First-principles data

Crystal, Symmetry, Method, Remark, Result
Ca1 Cs2 O4 Si1, #11, r2SCAN meta-GGA, -, cell volume 299.0 Å³; number of formula units Z 2
LuBe2, Fd-3m, r2SCAN meta-GGA, -, cell volume (Z = 8) 338.9 Å³
SnTe, Pnma, r²SCAN+rVV10, -, cell volume 258.1 Å³; number of formula units Z 4
N8 Sn6 Sr1, #44, r2SCAN meta-GGA, -, cell volume (30 atoms) 558.9 Å³
Mg1 O2, #71, HISS, -, cell volume 56.14 Å³; number of formula units Z 2
Cd1 In2 Li2 Se6 Zn1, #1, r²SCAN+D3(BJ)-ATM, -, cell volume 307.3 Å³; number of formula units Z 1; volume per atom 25.61 Å³
Ta2NbV3N6, P-6, GGA-PBEsol, -, cell volume (12 atoms) 123.8 Å³
As1 Li2 Na1, #225, r²SCAN+D3(BJ), -, cell volume (Z = 4) 253.7 Å³
Mo1 O4 U1, #13, r²SCAN+rVV10, -, cell volume (12 atoms) 155.4 Å³
Br6 Cs2 Pb1 Zn1, #25, r²SCAN+rVV10, -, cell volume (10 atoms) 358.4 Å³; volume per atom 35.84 Å³
Mn1 N1 Pb2 Sb1, #123, r2SCAN meta-GGA, not the ground state, cell volume (5 atoms) 115.4 Å³
As1 Ga1 In1 P1, #31, DFT-LDA, -, cell volume (8 atoms) 187.0 Å³
heazlewoodite (Ni3S2), -, PET-MAD-S 1.6 (machine-learned potential), -, "cell volume (hexagonal axes, Z = 3) 197.1 Å³; volume per atom 13.14 Å³"
HfSnO4, P-421m, HSE06 hybrid DFT, -, cell volume (12 atoms) 148.0 Å³
Al2 Mo1 Ti1, #38, GGA-PBEsol, -, cell volume (24 atoms) 366.3 Å³
S5 Sn3 W1, #7, HSE06+D3, -, cell volume (36 atoms) 767.5 Å³
Mn1 Ni1 Te4 Zr12, #189, r2SCAN meta-GGA, -, cell volume 382.5 Å³; number of formula units Z 1
La1 Mg2 O6 Ta1, #123, SevenNet-l3i5 (machine-learned potential), -, cell volume (Z = 1) 152.5 Å³
Hg1 Mg1 S2, #26, GGA-PBEsol, -, cell volume 191.4 Å³; number of formula units Z 2
Ca3 S8 Sn1 Sr3, #166, GGA-PBEsol, -, cell volume (hexagonal axes) 1149 Å³; number of atoms in the cell 45; volume per atom 25.54 Å³
V2W4Mo3, P-3m1, r2SCAN meta-GGA, -, cell volume (9 atoms) 136.6 Å³
Al1 Pd4 Zn1 Zr2, #164, r2SCAN meta-GGA, -, cell volume 136.1 Å³; number of formula units Z 1; volume per atom 17.01 Å³
Ag1 H6 Rb2 Rh1, #164, OFR2, -, cell volume (10 atoms) 158.0 Å³
As2 Mn1 Ni1, #164, GGA-PBE, not the ground state, cell volume 59.82 Å³; number of atoms in the cell 4
Al1 Co1 Ru1, #107, GGA-PBE, -, cell volume (6 atoms) 76.72 Å³
Cs1 K3 S2, #115, HSE06 hybrid DFT, -, cell volume (6 atoms) 223.1 Å³; volume per atom 37.19 Å³
Kr, Fm-3m, r²SCAN+D3(BJ), -, cell volume (4 atoms) 185.3 Å³
Ge1 I6 K2 Sn1, #6, GGA-PBEsol, -, cell volume 411.5 Å³; number of atoms in the cell 10
Ba1 Ca1 Pb1, #129, MACE-MPA-0+D3(BJ) (machine-learned potential), -, cell volume (Z = 2) 230.0 Å³
Hf2ZrS3Te3, P3m1, rVV10, -, cell volume 241.4 Å³; number of formula units Z 1
Co1 Hf1 Ni1 Si2, #119, PET-OMat-S (machine-learned potential), -, cell volume 134.4 Å³; number of atoms in the cell 10; volume per atom 13.44 Å³
Au3 Ga8 Mg3, #71, r2SCAN meta-GGA, -, cell volume 504.6 Å³; number of atoms in the cell 28